Calculated properties

intermetallic YCoOs (space group Imma, no. 74) was studied in r²SCAN, where its volume of the conventional unit cell equals 202.7 Å³, its number of formula units Z equals 4 and its volume per atom equals 16.89 Å³.
Ti3Mn3Ir2RhSn3 (space group Imm2, no. 44) was studied in r²SCAN, where its volume of the conventional unit cell equals 355.4 Å³ and its number of atoms in the cell equals 24.
Within GGA-PBEsol, intermetallic HfAuAl (space group P-62m, no. 189) is found to have a volume of the conventional unit cell (9 atoms) of 161.2 Å³.
Rh (space group Fm-3m) was studied in CHGNet 0.3.0 (machine-learned potential), where its volume of the conventional unit cell (4 atoms) equals 56.94 Å³ and its volume per atom equals 14.23 Å³.
InAlP2 (indium aluminum phosphide) (space group Pmm2, no. 25) was studied in LDA, where its volume of the conventional unit cell equals 267.6 Å³ and its number of formula units Z equals 3.
Within r²SCAN, AuCO3 (space group Cmcm, no. 63) is found to have a volume of the conventional unit cell (Z = 4) of 268.2 Å³ and a volume per atom of 13.41 Å³.
intermetallic TiPtCuZn (space group F-43m, no. 216) was studied in r²SCAN, where its volume of the conventional unit cell (Z = 4) equals 225.8 Å³.
Cd2HgS3 (cadmium mercury sulfide) (space group P3m1, no. 156) was studied in PET-OMat-S+D3(BJ) (machine-learned potential), where its volume of the conventional unit cell equals 152.6 Å³ and its number of atoms in the cell equals 6.
Ru (space group Fm-3m) was studied in optB88-vdW, where its volume of the conventional unit cell (4 atoms) equals 56.17 Å³ and its volume per atom equals 14.04 Å³.
ZnCdSi2As4 (space group C2) was studied in r²SCAN, where its volume of the conventional unit cell equals 363.3 Å³ and its number of atoms in the cell equals 16.
Sc5GaN6 (space group P2/m) was studied in r²SCAN0, where its volume of the conventional unit cell equals 131.4 Å³ and its number of formula units Z equals 1.
SiNH (space group Pca2_1, no. 29) was studied in GGA-PBE, where its volume of the conventional unit cell (12 atoms) equals 171.0 Å³ and its volume per atom equals 14.25 Å³.
BaSrHfS4 (space group Cmmm) was studied in rev-vdW-DF2, where its volume of the conventional unit cell (Z = 4) equals 748.2 Å³ and its volume per atom equals 26.72 Å³.
Hf2ZrTaO8 (space group C222) was studied in MACE-MPA-0 (machine-learned potential), where its volume of the conventional unit cell equals 337.1 Å³ and its number of formula units Z equals 2.
Within GGA-PBEsol, La6CuPdAl6Si4 (space group P-62m, no. 189) is found to have a volume of the conventional unit cell (18 atoms) of 386.2 Å³ and a volume per atom of 21.45 Å³.
Y3Ga5O12 (space group Ia-3d) was studied in HSE, where its volume of the conventional unit cell equals 1851 Å³ and its number of formula units Z equals 8.
ZnGeO3 (space group Amm2, no. 38) was studied in GGA-PBEsol, where its volume of the conventional unit cell equals 143.0 Å³ and its number of atoms in the cell equals 10.
Within r²SCAN, Ni12Zn4C3 (space group Im-3m) is found to have a volume of the conventional unit cell of 398.6 Å³, a number of formula units Z of 2 and a volume per atom of 10.49 Å³.
MgSiO3 (space group Ibam) was studied in r²SCAN, where its volume of the conventional unit cell equals 558.2 Å³, its number of atoms in the cell equals 40 and its volume per atom equals 13.95 Å³.
Within SevenNet-l3i5 (machine-learned potential), intermetallic Co2PtNi (space group Amm2, no. 38) is found to have a volume of the conventional unit cell of 194.7 Å³ and a number of atoms in the cell of 16.
Within r²SCAN+rVV10, Zr4NiCu3 (space group P4/mmm) is found to have a volume of the conventional unit cell of 134.6 Å³ and a number of atoms in the cell of 8.
monoclinic Cr3Se4 (space group C2/m) was studied in MACE-MPA-0 (machine-learned potential), where its volume of the conventional unit cell equals 282.8 Å³ and its number of formula units Z equals 2.
Within r²SCAN, MnFe3Al4 (space group P4/mmm) is found to have a volume of the conventional unit cell (8 atoms) of 104.6 Å³ and a volume per atom of 13.07 Å³.
Mg2CoPN4 (space group I-42m, no. 121) was studied in GGA-PBEsol, where its volume of the conventional unit cell equals 173.7 Å³ and its number of atoms in the cell equals 16.
Within AM05, CaMgC3 (calcium magnesium carbide) (space group Pmn2_1, no. 31) is found to have a volume of the conventional unit cell (10 atoms) of 144.6 Å³.
Ca(HSO4)2·H2O (space group P2/c) was studied in r²SCAN+rVV10, where its volume of the conventional unit cell (32 atoms) equals 358.4 Å³.
α-CaAlF5 was studied in r²SCAN, where its volume of the conventional unit cell (Z = 4) equals 365.7 Å³.
Cu3AuTe2 (copper gold telluride) (space group I4_132, no. 214) was studied in r²SCAN+rVV10, where its volume of the conventional unit cell equals 914.4 Å³ and its number of formula units Z equals 8.
Within r²SCAN, malayaite (CaSnSiO5) is found to have a volume of the conventional unit cell of 392.0 Å³ and a number of formula units Z of 4.
ordered Ba2Si0.75Ge0.25O4 (space group Pm, no. 6) was studied in rigid-ion Morse (force field), where its volume of the conventional unit cell (28 atoms) equals 469.3 Å³.
Within GGA-PBEsol, Ga4PAs2Sb (space group Cm) is found to have a volume of the conventional unit cell (16 atoms) of 374.2 Å³.
3R-TaS2 was studied in r²SCAN+rVV10, where its volume of the conventional unit cell (hexagonal axes, Z = 3) equals 176.8 Å³ and its volume per atom equals 19.65 Å³.